Simulation summary

compound & symmetry & method & remark & result \\
\hline
Hf₅C₄N & C2/m & r²SCAN & - & net moment per formula unit 0.00 μB \\
In₄SnSe₈ & R3m & r2SCAN+rVV10 & - & magnetic moment 0.00 μB/formula unit \\
Mn3Ge2O8 & C2 & r2SCAN+U & - & net magnetic moment 0.00 μB/formula unit \\
CrS₂ & I4̄2d & DFT-LDA & - & total magnetic moment 1.93 μB per formula unit \\
ZrNiAg₂ & P4/nmm & r²SCAN & - & magnetic moment per formula unit 0.00 μB \\
Co₂Cu & I4/mcm & GGA-PBE & another spin order may be lower & magnetic moment per formula unit 3.5 μB \\
GdCo4B & P6/mmm & r²SCAN & - & net magnetic moment 2.54 μB/formula unit \\
Tl₂CdSnTe₄ & I4̄2m & HSEsol & - & net magnetic moment per formula unit 0.00 μB \\
Cs₂PdBi₂ & P4/mmm & GGA-PBE & - & magnetic moment 0.17 μB/formula unit \\
YbRu & Pm3̄m & r²SCAN & - & total magnetic moment per formula unit 0.00 μB \\
MgPd₆Si₄ & P6̄m2 & r²SCAN & - & magnetic moment per formula unit 0.00 μB \\
chalcopyrite-type CuPN₂ & - & HSE & - & total magnetic moment per formula unit 0.00 μB \\
Na₂Sn & Cmcm & r²SCAN & - & magnetic moment per formula unit 0.00 μB \\
Bi₂₅FeO₃₉ & P1 & r2SCAN+U & the magnetic order is undecided & total spin moment 5.00 μB/formula unit \\
RhNi₅Cu₆ & P2/m & r²SCAN & another spin order may be lower & net moment 3.19 μB/formula unit \\
Ra3Ti2SnO9 & P-3m1 & HSE & - & net magnetic moment per formula unit 0.00 μB \\
Li₂Ni₂B & Immm & r²SCAN & - & total spin moment 0.00 μB per formula unit \\
NaBe₁₃ & Fm3̄c & r2SCAN+rVV10 & - & total spin moment 0.00 μB per formula unit \\
B2 UAs & - & r²SCAN & - & magnetic moment 2.97 μB per formula unit \\
BaHgSiTe₄ & I4̄ & HSE06+D3 & - & magnetic moment per formula unit 0.00 μB \\
CsIn2PuBr6 & P1 & r2SCAN+rVV10 & - & magnetic moment 5.0 μB/formula unit \\
VSnS₄ & P3̄m1 & DFT-LDA & another spin order may be lower & net magnetic moment 1.00 μB/formula unit \\
CuHg(SeO3)2 & P21/c & r2SCAN+D4 & in its own antiferromagnetic order & total magnetic moment 0.00 μB/formula unit \\
CaMgAg & Pnma & r²SCAN & - & magnetic moment 0.00 μB per formula unit \\